{"compound": "tetragonal MnAl2", "space_group": "P4/mmm, no. 123", "method": "r2SCAN meta-GGA", "maximum sphere-projected spin moment [μ_B]": 2.34}
{"compound": "orthorhombic Sr2MnGeSe5", "space_group": "Cmc21, no. 36", "method": "r2SCAN+rVV10", "maximum sphere-projected spin moment [μ_B]": 4.29, "relative energy of the lowest-lying non-altermagnetic spin structure (lowest altermagnet taken as zero) [meV per magnetic atom]": -2.7}
{"compound": "orthorhombic YCoZn2", "space_group": "Cmcm, no. 63", "method": "r2SCAN meta-GGA", "maximum sphere-projected spin moment [μ_B]": 1.32}
{"compound": "hexagonal Zr2CrFe3", "space_group": "P63/mmc, no. 194", "method": "r2SCAN meta-GGA", "maximum sphere-projected spin moment [μ_B]": 2.37, "average spin splitting in the highest 1 eV of occupied states [eV]": 0.021, "average spin splitting in the lowest 1 eV of unoccupied states [eV]": 0.020, "maximal spin polarization P of the charge current [%]": 0.0}
{"compound": "tetragonal VPd6Cu", "space_group": "P4/mmm, no. 123", "method": "r2SCAN meta-GGA", "maximum sphere-projected spin moment [μ_B]": 1.47}
{"compound": "Mn3Ta2O8", "space_group": "I41/a", "method": "r2SCAN+U", "maximum sphere-projected spin moment [μ_B]": 4.30, "relative energy of the lowest-lying non-altermagnetic spin structure (lowest altermagnet taken as zero) [meV per magnetic atom]": -0.9}
{"compound": "monoclinic Rb3LiV2Cl9", "space_group": "C2/m, no. 12", "method": "r2SCAN+U+rVV10", "maximum sphere-projected spin moment [μ_B]": 2.11}
{"compound": "triclinic Cr14MoO24", "space_group": "P-1, no. 2", "method": "r2SCAN+U", "maximum sphere-projected spin moment [μ_B]": 2.42}
{"compound": "orthorhombic Mn2AsP", "space_group": "Pmmn, no. 59", "method": "r2SCAN meta-GGA", "maximum sphere-projected spin moment [μ_B]": 3.42, "relative energy of the lowest-lying non-altermagnetic spin structure (lowest altermagnet taken as zero) [meV per magnetic atom]": -98}
{"compound": "cubic Fe2MoAl", "space_group": "Fm-3m, no. 225", "method": "r2SCAN meta-GGA", "maximum sphere-projected spin moment [μ_B]": 2.23}
{"compound": "trigonal BaRh2O6", "space_group": "P-31m, no. 162", "method": "r2SCAN meta-GGA", "maximum sphere-projected spin moment [μ_B]": 0.48}
{"compound": "orthorhombic ScFeAl4", "space_group": "Pmma, no. 51", "method": "r2SCAN meta-GGA", "maximum sphere-projected spin moment [μ_B]": 1.23}
{"compound": "cubic MnRhPtCu", "space_group": "F-43m, no. 216", "method": "r2SCAN meta-GGA", "maximum sphere-projected spin moment [μ_B]": 3.82}
{"compound": "Y5Al", "space_group": "C2/m", "method": "r2SCAN meta-GGA", "maximum sphere-projected spin moment [μ_B]": 0.30}
{"compound": "monoclinic Li2CoMn(PO4)2", "space_group": "P21/m, no. 11", "method": "r2SCAN+U", "maximum sphere-projected spin moment [μ_B]": 4.23}
{"compound": "rhombohedral Fe3ZnGe", "space_group": "R-3m, no. 166", "method": "r2SCAN meta-GGA", "maximum sphere-projected spin moment [μ_B]": 2.57, "relative energy of the lowest-lying non-altermagnetic spin structure (lowest altermagnet taken as zero) [meV per magnetic atom]": -284}